Calculations on tetragonal B2NP (#115) with GGA-PBEsol yield a third-law entropy at 298.15 K of 30.524 J/(mol K).

With GGA-PBEsol, we obtain for BaMg2Bi2 (P-3m1) a third-law entropy at 298.15 K of 215.65 J/(mol K).